UAl2 (No. 227), (100) surface plane, top layer a half layer of U, then 2 Al by r2SCAN → work function 3.40 eV
NaEuO2 (C2/c) by r2SCAN → log moment slope with log volume 0.06, hydrostatic bulk modulus 80.9 GPa
LuFe10Si2 (Immm) by r2SCAN → largest atomic moment 2.83 μB, magnetisation 1.69 T, size of the spin polarisation at Fermi level 24 %, lead of parallel spins over the best other order 161 meV per magnetic atom
Cs2Mg3MoF12 (No. 12) by r²SCAN+U → formation energy -3.39 eV per atom
Sr2MnNi3As4 (No. 115) by r2SCAN → electrons per atom (filled shells, Mn 3d) 5.6, band centre from the Fermi level (filled shells, Mn 3d) -3.30 eV, electrons per atom (filled shells, Ni 3d) 8.9, band centre from the Fermi level (filled shells, Ni 3d) -1.81 eV, electrons per atom (filled shells, As 4s) 1.7, band centre from the Fermi level (filled shells, As 4s) -11.44 eV
NaAlW2O8 (No. 15) by r2SCAN → electrons per atom (filled shells, Al 3p) 0.6, band centre from the valence band top (filled shells, Al 3p) -4.38 eV, electrons per atom (filled shells, W 5d) 3.2, band centre from the valence band top (filled shells, W 5d) -3.56 eV, electrons per atom (filled shells, O 2p) 4.9, band centre from the valence band top (filled shells, O 2p) -2.06 eV
W3Te2Se4 (P3m1) by r²SCAN+rVV10 → formation energy -0.40 eV per atom
RbCu2VS4 (No. 40) by r2SCAN → gap slope with pressure -2.2 meV/GPa, calculated gap slope with log volume 0.05 eV, calculated least direct gap slope with log volume -0.21 eV, hydrostatic bulk modulus 23.5 GPa
Mg2Ga5 (No. 139), (310) surface plane by r2SCAN → surface energy 0.79 J/m²
Mg2AuAlSe4 (No. 121), holes by r²SCAN+SOC → highest power factor over relaxation time (300 K) 19 ×10¹⁰ W/(m K² s), highest power factor over relaxation time (600 K) 25 ×10¹⁰ W/(m K² s), highest power factor over relaxation time (900 K) 32 ×10¹⁰ W/(m K² s)
ZnGeAsP (Cc) by r2SCAN → energy above hull 3 meV/atom, cohesive energy 3.16 eV/atom, density 4.79 g/cm³
Mg2TaNi3Sb3 (Cc) by r2SCAN → elastic constant (C44) 71.8 GPa, elastic constant (C55) 71.8 GPa, elastic constant (C66) 72.4 GPa, elastic constant (C15) -0.4 GPa, elastic constant (C25) 0.0 GPa, elastic constant (C35) -0.6 GPa
TlNpO2(CO3) (No. 194) by r2SCAN → volume 15.2 Å³ per atom
Mn5Pd6Au (No. 71) by r2SCAN → mean Bader charge (Mn) 0.84 e, mean Bader charge (Pd) -0.61 e, mean Bader charge (Au) -0.53 e
Bi2GeO5 (No. 36) by r2SCAN → median energy of the optical transitions 7.261 eV
LaPdCd (P31m), Li substituting for Pd (next to 3 Cd and 6 La), 1 in 9 by MS-PBEl (remark: doubtful: it includes the strain energy of another functional's geometry) → substitution energy 1.74 eV